{"compound": "monoclinic Au2CoHf8", "space_group": "C2/m", "method": "r2SCAN meta-GGA", "E_above_hull [meV/atom]": 69, "cohesive energy E_c [eV/atom]": 5.94, "electronic DOS g(E_F) [per eV per atom]": 0.57, "γ_band [mJ/(mol K²)]": 14.9, "density [g/cc]": 14.08, "SOC-corrected formation energy [eV/atom]": -0.279}
{"compound": "trigonal As2EuMn2", "space_group": "P-3m1", "method": "r2SCAN meta-GGA", "E_above_hull [meV/atom]": 0.0, "cohesive energy E_c [eV/atom]": 3.82, "electronic DOS g(E_F) [per eV per atom]": 0.16, "γ_band [mJ/(mol K²)]": 1.85, "density [g/cc]": 6.16}
{"compound": "orthorhombic Au3Ba2Si", "space_group": "Pmm2", "method": "r2SCAN meta-GGA", "E_above_hull [meV/atom]": 46, "cohesive energy E_c [eV/atom]": 3.89, "electronic DOS g(E_F) [per eV per atom]": 0.51, "γ_band [mJ/(mol K²)]": 7.26, "density [g/cc]": 8.87, "SOC-corrected formation energy [eV/atom]": -0.722}
{"compound": "orthorhombic Mg6PtSn2", "space_group": "Immm", "method": "r2SCAN meta-GGA", "E_above_hull [meV/atom]": 72, "cohesive energy E_c [eV/atom]": 2.84, "electronic DOS g(E_F) [per eV per atom]": 0.42, "γ_band [mJ/(mol K²)]": 8.82, "density [g/cc]": 4.45, "SOC-corrected formation energy [eV/atom]": -0.344}
{"compound": "orthorhombic Ru4Si12Tb3", "space_group": "Cmce", "method": "r2SCAN meta-GGA", "E_above_hull [meV/atom]": 3, "electronic DOS g(E_F) [per eV per atom]": 0.21, "γ_band [mJ/(mol K²)]": 9.5, "density [g/cc]": 6.65}
{"compound": "Y4SbAsTe2", "space_group": "P2/m", "method": "r²SCAN+rVV10", "E_above_hull [meV/atom]": 18, "cohesive energy E_c [eV/atom]": 5.17, "electronic DOS g(E_F) [per eV per atom]": 0.40, "γ_band [mJ/(mol K²)]": 7.52, "density [g/cc]": 5.98, "SOC-corrected formation energy [eV/atom]": -1.635}
{"compound": "orthorhombic In2Sc3Zn3", "space_group": "Cmcm", "method": "r2SCAN meta-GGA", "E_above_hull [meV/atom]": 91, "cohesive energy E_c [eV/atom]": 3.04, "electronic DOS g(E_F) [per eV per atom]": 0.67, "γ_band [mJ/(mol K²)]": 12.64, "density [g/cc]": 5.82}
{"compound": "monoclinic Au2TiZn6", "space_group": "C2/m", "method": "r2SCAN meta-GGA", "E_above_hull [meV/atom]": 69, "cohesive energy E_c [eV/atom]": 2.43, "electronic DOS g(E_F) [per eV per atom]": 0.31, "γ_band [mJ/(mol K²)]": 6.57, "density [g/cc]": 9.92, "SOC-corrected formation energy [eV/atom]": -0.181}
{"compound": "orthorhombic PScZr", "space_group": "Pnma", "method": "r2SCAN meta-GGA", "E_above_hull [meV/atom]": 57, "cohesive energy E_c [eV/atom]": 5.52, "electronic DOS g(E_F) [per eV per atom]": 0.63, "γ_band [mJ/(mol K²)]": 4.44, "density [g/cc]": 5.07}
{"compound": "tetragonal Mg8Sb", "space_group": "I4/mmm", "method": "r2SCAN meta-GGA", "E_above_hull [meV/atom]": 90, "cohesive energy E_c [eV/atom]": 1.86, "electronic DOS g(E_F) [per eV per atom]": 0.40, "γ_band [mJ/(mol K²)]": 8.55, "density [g/cc]": 2.57, "SOC-corrected formation energy [eV/atom]": -0.053}
{"compound": "Ti5Ni4In", "space_group": "P4/m", "method": "r2SCAN meta-GGA", "E_above_hull [meV/atom]": 26, "cohesive energy E_c [eV/atom]": 4.80, "electronic DOS g(E_F) [per eV per atom]": 0.78, "γ_band [mJ/(mol K²)]": 18.3, "density [g/cc]": 6.73}
{"compound": "monoclinic IrLa4Pd2", "space_group": "C2/m", "method": "r2SCAN meta-GGA", "E_above_hull [meV/atom]": 57, "cohesive energy E_c [eV/atom]": 5.15, "electronic DOS g(E_F) [per eV per atom]": 0.75, "γ_band [mJ/(mol K²)]": 12.46, "density [g/cc]": 7.93, "SOC-corrected formation energy [eV/atom]": -0.706}
{"compound": "Cu3Si", "space_group": "Fm-3m", "method": "r2SCAN meta-GGA", "E_above_hull [meV/atom]": 69, "cohesive energy E_c [eV/atom]": 4.09, "electronic DOS g(E_F) [per eV per atom]": 0.21, "γ_band [mJ/(mol K²)]": 2.00, "density [g/cc]": 7.77}
{"compound": "GdYPBr2", "space_group": "P3m1", "method": "r²SCAN+rVV10", "E_above_hull [meV/atom]": 0.0, "cohesive energy E_c [eV/atom]": 5.04, "electronic DOS g(E_F) [per eV per atom]": 0.24, "γ_band [mJ/(mol K²)]": 2.85, "density [g/cc]": 5.31}
{"compound": "trigonal NNbTi", "space_group": "P3m1", "method": "r2SCAN meta-GGA", "E_above_hull [meV/atom]": 70, "cohesive energy E_c [eV/atom]": 6.54, "electronic DOS g(E_F) [per eV per atom]": 0.27, "γ_band [mJ/(mol K²)]": 1.92, "density [g/cc]": 6.61}
{"compound": "Pd4Pt3P2", "space_group": "P-1", "method": "r2SCAN meta-GGA", "E_above_hull [meV/atom]": 38, "cohesive energy E_c [eV/atom]": 4.85, "electronic DOS g(E_F) [per eV per atom]": 0.45, "γ_band [mJ/(mol K²)]": 9.54, "density [g/cc]": 12.74, "SOC-corrected formation energy [eV/atom]": -0.366}